Simulation summary

crystal & symmetry & case & measured & theory & result \\
\hline
Bi2ScAlO6 & R3 & - & - & DFT-PBEsol & one-third of the trace of the high-frequency dielectric tensor 6.271; average linear thermal expansion coefficient at 300 K 6.282 ppm/°C; Grüneisen parameter at 300 K 0.832; isobaric heat capacity at 300 K 200.1 J/(mol K); S_298.15 219.5 J/(mol K); orientationally averaged refractive index in the long-wavelength limit 2.504 \\
Co1 Pt14 V1 & P4/mmm & - & - & DFT-r2SCAN & distance to the convex hull 20 meV per atom; atomisation energy per atom 5.74 eV atom⁻¹; DOS at E$_{F}$ 1.16 per eV per atom; bare linear specific-heat coefficient γ$_{b}$ 43.7 mJ/(mol K²); ρ$_{calc}$ 19.73 g/cm³; formation energy with SOC -0.172 eV atom⁻¹ \\
Ce1 Pd2 Zn3 & P6/mmm & - & - & DFT-r2SCAN & distance to the convex hull 0.0 meV per atom; atomisation energy per atom 3.38 eV atom⁻¹; DOS at E$_{F}$ 0.70 per eV per atom; bare linear specific-heat coefficient γ$_{b}$ 9.96 mJ/(mol K²); ρ$_{calc}$ 8.58 g/cm³ \\
LaCoIn & C2/m & - & - & DFT-r2SCAN & distance to the convex hull 111 meV per atom; atomisation energy per atom 4.01 eV atom⁻¹; DOS at E$_{F}$ 0.50 per eV per atom; bare linear specific-heat coefficient γ$_{b}$ 3.54 mJ/(mol K²); ρ$_{calc}$ 7.67 g/cm³ \\
CuAu6In3 & R-3 & - & - & DFT-r2SCAN & distance to the convex hull 33 meV per atom; atomisation energy per atom 3.31 eV atom⁻¹; DOS at E$_{F}$ 0.31 per eV per atom; bare linear specific-heat coefficient γ$_{b}$ 7.3 mJ/(mol K²); ρ$_{calc}$ 13.96 g/cm³; formation energy with SOC -0.154 eV atom⁻¹ \\
As1 Ca1 P1 Pd2 & I4mm & - & - & DFT-r2SCAN & distance to the convex hull 18 meV per atom; atomisation energy per atom 4.16 eV atom⁻¹; DOS at E$_{F}$ 0.37 per eV per atom; bare linear specific-heat coefficient γ$_{b}$ 4.35 mJ/(mol K²); ρ$_{calc}$ 6.70 g/cm³ \\
α-quartz SiO2 & P3221 & at 4.5 GPa & SiO2 (alpha, P3121) at ambient pressure: heat capacity 44.43 J/(mol K) (298 K); SiO2 (quartz, P3121) at ambient pressure: linear thermal expansion coefficient 14 10⁻⁶/K (quartz sand); SiO2 (α-quartz, P3121) at ambient pressure: linear thermal expansion coefficient 13.7 10⁻⁶/K (single crystal, in the basal plane, 283 K), linear thermal expansion coefficient 7.97 10⁻⁶/K (single crystal, along c), Grüneisen parameter 0.67 (293 K) & PET-OMAD-S (machine-learned potential) & lowest optical phonon frequency at Γ (imaginary shown as negative) 139.1 cm-1; average linear thermal expansion coefficient at 300 K 7.925 ppm/°C; α$_{⊥c}$(300 K) 10.07 ppm/°C; CTE ∥ c at 300 K 3.635 ppm/°C; Grüneisen parameter at 300 K 0.597; isobaric heat capacity at 300 K 44.82 J/(mol K) \\
Ba4 Bi5 Ge2 & P2/m & - & - & r2SCAN+rVV10 & distance to the convex hull 56 meV per atom; atomisation energy per atom 3.49 eV atom⁻¹; DOS at E$_{F}$ 0.43 per eV per atom; bare linear specific-heat coefficient γ$_{b}$ 11.1 mJ/(mol K²); ρ$_{calc}$ 7.40 g/cm³; formation energy with SOC -0.793 eV atom⁻¹ \\